DFT results

Calculations on CaZnGeSe3 (space group P-6) with DFT-PBE yield a unit-cell volume (6 atoms) of 151.8 Å³ and a volume per atom of 25.31 Å³.